Crystal; Symmetry; Functional; Remark; Result
monoclinic AlCo3WZr2Ge2; No. 6; r2SCAN meta-GGA; doubtful; "cell volume 133.2 Å³; number of formula units Z 1"
tetragonal TlCsClBr; No. 99; DFT-LDA; -; "unit cell volume 148.3 Å³; number of atoms in the cell 4; volume per atom 37.08 Å³"
cubic ZnMg3O4; No. 221; DFT (PBEsol); -; "unit cell volume 75.58 Å³; number of atoms in the cell 8"
CsRbInBr5; Pmmm; HSE06 hybrid DFT; -; "conventional cell volume 332.9 Å³; number of atoms in the cell 8"
cubic ZnCu2Zr; No. 225; optB88-vdW; -; "unit-cell volume 239.8 Å³; number of formula units Z 4"
Ga3Al2P5; Imm2; DFT (PBEsol); -; "unit cell volume 405.3 Å³; number of formula units Z 2"
trigonal Ga7AlN8; No. 156; PET-MAD-S 1.6+D3(BJ) (machine-learned potential); -; "conventional cell volume (16 atoms) 178.4 Å³; volume per atom 11.15 Å³"
Mn3B; Pnma; r2SCAN meta-GGA; -; "cell volume V 172.8 Å³; number of formula units Z 4"